Simulation summary

crystal  space group  functional  result
K1 S2 Sn1  R-3m, No. 166  r2SCAN, from the optical spectrum  plasma energy of the free electrons 2.61 eV
Ge1 Hf1 Ir1  Pnma, No. 62  Eliashberg theory (on r2SCAN's linear response, with PBEsol's spin-orbit correction)  Sommerfeld coefficient γ in r2SCAN, with any correction for spin-orbit coupling 8.45 mJ/(mol K²); superconducting temperature by anisotropic Eliashberg theory in r2SCAN, with any correction for spin-orbit coupling 8.1 K; electron-phonon coupling λ in r2SCAN, with any correction for spin-orbit coupling 1.02; superconducting temperature by isotropic Eliashberg theory in r2SCAN, with any correction for spin-orbit coupling 7.9 K; spread of the superconducting gap over the Fermi surface in r2SCAN, with any correction for spin-orbit coupling 18 %; London penetration depth without defects in r2SCAN, with any correction for spin-orbit coupling 107 nm